DFT results

formula & space group & theory & result \\
\hline
CaMg14Cu & Amm2 & DFT-r2SCAN & nearest-neighbour bond length d(Mg–Cu) 2.84 Å; shortest Mg–Mg bond length 2.99 Å; nearest-neighbour bond length d(Ca–Cu) 3.15 Å \\
VMnCoSi & F-43m & DFT-r2SCAN & nearest-neighbour bond length d(Co–Si) 2.43 Å; nearest-neighbour bond length d(Mn–Si) 2.43 Å; nearest-neighbour bond length d(V–Mn) 2.43 Å \\
Hg-1212 (Hg1212) & - & r²SCAN+U & nearest-neighbour bond length d(Cu–O) 1.94 Å; nearest-neighbour bond length d(Hg–O) 1.97 Å; nearest-neighbour bond length d(Ca–O) 2.48 Å; nearest-neighbour bond length d(Ba–O) 2.72 Å \\
ordered Mg$_{0.75}$Hg$_{0.25}$S & P-43m, #215 & DFT-r2SCAN & nearest-neighbour bond length d(Mg–S) 2.45 Å; nearest-neighbour bond length d(Hg–S) 2.57 Å \\
C$_{15}$H$_{18}$O$_{3}$S$_{2}$ & Cc, #9 & r²SCAN+rVV10 & nearest-neighbour bond length d(C–H) 1.08 Å; nearest-neighbour bond length d(C–O) 1.21 Å; shortest C–C bond length 1.33 Å; nearest-neighbour bond length d(O–S) 1.45 Å; nearest-neighbour bond length d(C–S) 1.71 Å \\
UCuSb$_{2}$ & P2$_{1}$/m, #11 & DFT-r2SCAN & nearest-neighbour bond length d(Cu–Sb) 2.65 Å; shortest Sb–Sb bond length 3.05 Å; nearest-neighbour bond length d(U–Cu) 3.18 Å \\
Rb3La2PuTe6 & C2/m & r²SCAN+rVV10 & nearest-neighbour bond length d(Pu–Te) 3.17 Å; nearest-neighbour bond length d(La–Te) 3.24 Å; nearest-neighbour bond length d(Rb–Te) 3.63 Å \\
ZnCN$_{3}$H$_{6}$I$_{3}$ & P1, #1 & r²SCAN+rVV10 & nearest-neighbour bond length d(N–H) 1.01 Å; nearest-neighbour bond length d(C–N) 1.33 Å; nearest-neighbour bond length d(Zn–I) 2.56 Å \\
Y$_{2}$Pd$_{5}$Ag & I4/mmm, #139 & DFT-r2SCAN & nearest-neighbour bond length d(Pd–Ag) 2.89 Å; shortest Pd–Pd bond length 2.89 Å; nearest-neighbour bond length d(Y–Pd) 2.89 Å \\
LaAu(CO$_{3}$)$_{2}$ & C2/c, #15 & DFT-r2SCAN & nearest-neighbour bond length d(C–O) 1.25 Å; nearest-neighbour bond length d(Au–O) 2.02 Å; nearest-neighbour bond length d(La–O) 2.40 Å \\
ordered VI$_{0.5}$Cl$_{2.5}$ & P1, #1 & r²SCAN+U+rVV10 & nearest-neighbour bond length d(V–Cl) 2.35 Å; nearest-neighbour bond length d(V–I) 2.70 Å \\
Co4Al13 & C2/m & DFT-r2SCAN & nearest-neighbour bond length d(Co–Al) 2.37 Å; shortest Al–Al bond length 2.53 Å \\
Cs2Cd2F7 & C2/m & DFT-r2SCAN & nearest-neighbour bond length d(Cd–F) 2.07 Å; nearest-neighbour bond length d(Cs–F) 2.96 Å \\
Mn31Si12 & P321 & DFT-r2SCAN & nearest-neighbour bond length d(Mn–Si) 2.35 Å; shortest Mn–Mn bond length 2.49 Å \\
MnPt$_{12}$Ga$_{3}$ & P4/mmm, #123 & DFT-r2SCAN & nearest-neighbour bond length d(Pt–Ga) 2.76 Å; shortest Pt–Pt bond length 2.76 Å; nearest-neighbour bond length d(Mn–Pt) 2.77 Å \\
LaMnO$_{4}$ & P2$_{1}$/c, #14 & r²SCAN+U & nearest-neighbour bond length d(Mn–O) 1.68 Å; nearest-neighbour bond length d(La–O) 2.50 Å \\